r2SCAN run on orthorhombic Hg₂K₂O₄ (No. 65) finished: volume = 17.9 Å³/atom
r2SCAN run on orthorhombic AlY₄Zn₃ (No. 47) finished: lattice constant a = 3.569 Å, lattice constant b = 5.065 Å, lattice constant c = 10.13 Å
HSE06 run on monoclinic BeLi₅Mn₂N₃S (No. 7) finished: computed band gap = 2.13 eV
r2SCAN+SOC run on T2-Al₂C₂Mg, holes finished: Seebeck coefficient at 600 K (doping 1e+18 per cm³) = 669 μV/K, Seebeck coefficient at 600 K (doping 1e+19 per cm³) = 471 μV/K, Seebeck coefficient at 600 K (doping 1e+20 per cm³) = 273 μV/K, Seebeck coefficient at 600 K (doping 1e+21 per cm³) = 90 μV/K